DFT results

According to PBEsol, strontium peroxide (SrO2) (Cmcm) (+1.5% [001] uniaxial strain) has a minimum optical phonon frequency ω_min at the Γ point (imaginary modes negative) of 102.1 cm^-1, an average ε_∞ of 2.865 and a static refractive index n(0) averaged over directions of 1.692.
According to r2SCAN, Y3Al4Si2 (P-62m) has an interband imaginary permittivity ε″ at 0.5 eV of 39, an interband imaginary permittivity ε″ at 0.75 eV of 36, an interband imaginary permittivity ε″ at 1 eV of 33, an interband imaginary permittivity ε″ at 1.25 eV of 29, an interband imaginary permittivity ε″ at 1.5 eV of 31 and an interband imaginary permittivity ε″ at 2 eV of 30.
According to r2SCAN, the ErCu4Au (100) surface (F-43m) (top layer half a layer of Cu, then Au) has a WF of 4.32 eV.
At the r2SCAN+rVV10 level, Th3P4-type La3Se4 shows an optical dielectric constant (real part, 633 nm) of 6.1 and an optical dielectric constant (imaginary part, 633 nm) of 1.7.
According to HSE06@PBE, Ba2MgTeO6 (Fm-3m) has a calculated min. direct gap of 3.827 eV.
At the r2SCAN level, Rb2Cd(SeO3)2 (R-3m) shows a B/G of 2.19, a longitudinal wave velocity of 4.09 km s⁻¹, a transverse acoustic velocity of 2.18 km s⁻¹, an average speed of sound of 2.43 km s⁻¹, a θ_Debye of 281 K and an amorphous limit of the lattice thermal conductivity of 0.71 W/(m K).
According to r2SCAN, the In 3d core level of chalcopyrite-ordered InGaAs2 (reference: indium, in space group 139) has a binding energy relative to the valence band maximum of 443.99 eV, a core-level shift (CLS) of 0.09 eV, an initial-state contribution to the core-level shift of -0.44 eV and a final-state relaxation component of ΔBE of 0.53 eV.
According to r2SCAN, ScMn3B2 (P6/mmm) has an interband imaginary permittivity ε″ at 3 eV of 13 and an interband imaginary permittivity ε″ at 5 eV of 8.5.
At the r2SCAN level, In4GeS3 (I4/mmm) (+1% [100] uniaxial strain) shows a minimum optical phonon frequency ω_min at the Γ point (imaginary modes negative) of 46.83 cm^-1.
According to r2SCAN + spin-orbit coupling, BaAgSbSe3 (P21/m) has a r2SCAN band gap with spin-orbit coupling of 0.82 eV.
At the r2SCAN level, Zr3NiPd3As4 (Pm) shows a number of electrons in occupied 4d states per Zr atom of 3.1, an E_F-referenced center of mass of the occupied Zr 4d partial DOS of -2.93 eV, a number of electrons in occupied 3d states per Ni atom of 8.9, an E_F-referenced center of mass of the occupied Ni 3d partial DOS of -2.00 eV, a number of electrons in occupied 4d states per Pd atom of 9.2 and an E_F-referenced center of mass of the occupied Pd 4d partial DOS of -3.82 eV.
According to HSE06, K4La3InO8 (R-3m) has a calculated band gap with SOC of 3.64 eV.
According to r2SCAN, La2MnNi9 (Cmmm) has an E_f of -0.24 eV/atom.
At the r2SCAN+rVV10 level, C11H23Cl2NSi2Ti (P-1) shows a DOS effective mass m_d* of the conduction band of 19 mₑ, an electron effective density of states (Nc) at room temperature of 2e+21 per cm³, an energy separation between the two lowest conduction bands of 0.00 eV, a hole eff. mass of 41 mₑ, a density-of-states mass m_d* for holes of 12 mₑ and a N_v at room temperature of 1.1e+21 per cm³.
According to r2SCAN, Na2Ba6Nb2O9(PO4)2 (P-3m1) (remark: has imaginary modes) has an electronic dielectric constant of 3.55, an optical refractive index of 1.88, a double refraction of 0.022, a sub-bandgap reflectance of 0.094, an electronic polarizability of 46.9 Å³ per formula unit and a highest infrared-active longitudinal optical mode frequency of 1139 cm^-1.
According to PBEsol+D3(BJ), Cs5AgCl4 (I4/mmm) (on the lattice of Cs5AgBr4) has a calculated min. direct gap of 1.441 eV.
According to r2SCAN, VRhPt6 (P4/mmm) has a mean atoms-in-molecules (AIM) charge on V of 1.43 e, a mean atoms-in-molecules (AIM) charge on Rh of 0.23 e and a mean atoms-in-molecules (AIM) charge on Pt of -0.28 e.
At the LDA level, B2 LuPd shows an E_f of -0.93 eV/atom.
According to r2SCAN+rVV10, a (010)-oriented surface of germanium diselenide (GeSe2) (Ibam) (top layer Se, then Ge, from the bulk band edges) has an E_vac − E_CBM of 4.87 eV.
At the r2SCAN level, RhPtCuSn (F-43m) shows an average Bader volume of Rh of 16.4 Å^3, an average Bader volume of Pt of 18.8 Å^3, an average Bader volume of Cu of 11.0 Å^3 and an average Bader volume of Sn of 14.2 Å^3.
According to r2SCAN, cubic double perovskite strontium aluminum niobate (for T = 300 K) has a wavenumber below which modes carry 50% of the heat in a polycrystal with 100 nm grains of 167 cm^-1 and a wavenumber below which modes carry 90% of the heat in a polycrystal with 100 nm grains of 385 cm^-1.
At the PBEsol level, Na3SH (Pm-3m) shows an E_f of -0.68 eV/atom.
According to HSE12s, the Na6CdGe2 (010) surface (C2/m) (thickness t = 5.2 Å) has a D(E) averaged from about 0.2 eV below to about 0.2 eV above E_F of 0.198 states/eV per atom.
According to r2SCAN+rVV10 shifted to the HSE06 gap, Rb4Cu2BiSb (Amm2) has a calculated absorption onset relative to the band gap of 0.61 eV, an absorption threshold for vertical transitions at α = 10 μm⁻¹ of 2.34 eV, an absorption coefficient at 589 nm from direct transitions of 1.7 per μm and a limiting efficiency of a 0.5-micrometre-thick solar cell based on the direct absorption spectrum of 16.1 %.